DFT results

## Fe<sub>3</sub>PtPdNi<sub>7</sub> in Pmm2
PBEsol results
unit cell volume: 137.6 Å³
number of atoms in the cell: 12

## In<sub>3</sub>GaP<sub>2</sub>As<sub>2</sub> in Amm2
PBEsol results
cell volume V (16 atoms): 405.9 Å³

## SrAg<sub>2</sub>SiTe<sub>4</sub> in I222
PET-OMat-S (machine-learned potential) results
volume of the conventional unit cell: 505.7 Å³
number of atoms in the cell: 16
volume per atom: 31.60 Å³

## P<sub>3</sub>N<sub>3</sub>Br<sub>10</sub> in Cm
PBE+D3 results
cell volume V (Z = 2): 992.0 Å³
volume per atom: 31.00 Å³

## NaLi<sub>2</sub>Sb in Fm-3m
r2SCAN+rVV10 results
cell volume V (Z = 4): 311.7 Å³

## CdAl2S4 in I4/m
r2SCAN results
unit cell volume: 323.6 Å³
number of atoms in the cell: 14

## ZnS in P3m1
r2SCANh+SOC results
volume of the unit cell: 313.4 Å³
number of atoms in the cell: 16
volume per atom: 19.59 Å³

## HfTi<sub>7</sub>Si<sub>8</sub> in Fmmm
PBEsol results
volume of the unit cell: 928.4 Å³
number of atoms in the cell: 64

## P2S3 in Pnma
PET-OMat-S+D3(BJ) (machine-learned potential) results
volume of the conventional unit cell: 393.2 Å³
number of formula units Z: 4

## Tl<sub>2</sub>CuCl<sub>2</sub>F<sub>2</sub> in Cmce
r2SCAN+U+rVV10 results
unit cell volume: 591.4 Å³
number of formula units Z: 4
volume per atom: 21.12 Å³

## C<sub>14</sub>H<sub>6</sub>Br<sub>2</sub>O<sub>2</sub> in P-1
r2SCAN+D3(BJ) results
unit cell volume: 553.2 Å³
number of formula units Z: 2

## LiAcCl<sub>4</sub> in I4<sub>1</sub>/a
r2SCAN+rVV10 results
unit cell volume: 621.4 Å³
number of atoms in the cell: 24

## Sr<sub>2</sub>Ca<sub>4</sub>TeSe<sub>2</sub>S<sub>3</sub> in C2
PBEsol results
cell volume V: 629.3 Å³
number of formula units Z: 2

## Mg<sub>2</sub>ZnSeTe<sub>2</sub> in I-4m2
r2SCAN results
unit cell volume (12 atoms): 353.6 Å³

## Mg<sub>2</sub>Zn<sub>3</sub>SSe<sub>4</sub> in Cm
r2SCAN results
unit cell volume: 468.4 Å³
number of formula units Z: 2

## LiSi<sub>5</sub>BO<sub>12</sub> in C222<sub>1</sub>
r2SCAN results
unit cell volume: 2950 Å³
number of formula units Z: 8
volume per atom: 19.41 Å³

## TiCrC<sub>2</sub> in R-3m
r2SCAN results
unit cell volume (hexagonal axes, 12 atoms): 110.0 Å³

## Co3Rh4Pt in P4/mmm
r2SCAN results
unit-cell volume: 105.3 Å³
number of atoms in the cell: 8
volume per atom: 13.16 Å³

## PbMgZnSe<sub>3</sub> in P3m1
PBEsol results
conventional cell volume (Z = 1): 169.0 Å³
volume per atom: 28.17 Å³

## Ta<sub>2</sub>NiAs in Amm2
r2SCAN results
unit cell volume (Z = 2): 121.4 Å³
volume per atom: 15.18 Å³

## rutile GeO<sub>2</sub> in P4<sub>2</sub>/mnm
MACE-MPA-0 (machine-learned potential) results
unit cell volume (6 atoms): 58.37 Å³

## ScTe2 in P-3m1
r2SCAN results
unit-cell volume (3 atoms): 93.84 Å³
volume per atom: 31.28 Å³

## LaNiSb in F-43m
r2SCAN results
volume of the unit cell: 287.4 Å³
number of atoms in the cell: 12
volume per atom: 23.95 Å³

## YPdGa<sub>3</sub> in Pm-3m
r2SCAN+rVV10 results
volume of the conventional unit cell: 266.1 Å³
number of formula units Z: 3

## Li<sub>4</sub>Ni<sub>3</sub>Pd<sub>3</sub>Nb<sub>2</sub>O<sub>16</sub> in P1
r2SCAN+U results
unit-cell volume: 294.6 Å³
number of formula units Z: 1
volume per atom: 10.52 Å³

## Mg<sub>2</sub>Zn<sub>4</sub>Se<sub>4</sub>STe in Cm
r2SCAN results
cell volume V: 582.1 Å³
number of formula units Z: 2

## Li<sub>2</sub>MnGe<sub>3</sub>O<sub>8</sub> in R-3m
r2SCAN+U results
cell volume V (hexagonal axes): 436.0 Å³
number of formula units Z: 3

## Pb<sub>3</sub>HfZr<sub>2</sub>O<sub>9</sub> in Cmmm
PBEsol results
unit cell volume: 423.8 Å³
number of formula units Z: 2

## AgHg<sub>2</sub>AlTe<sub>4</sub> in I-42m
HSE06 results
unit cell volume (Z = 2): 528.4 Å³
volume per atom: 33.02 Å³

## Ga<sub>2</sub>AlP<sub>2</sub>As in P3m1
PBE results
cell volume V: 261.0 Å³
number of atoms in the cell: 12

## ZrTiSi<sub>4</sub> in Amm2
r2SCAN results
unit cell volume: 185.7 Å³
number of formula units Z: 2

## Hf<sub>2</sub>Se<sub>3</sub> in C2/m
mBEEF results
unit cell volume (Z = 4): 445.2 Å³
volume per atom: 22.26 Å³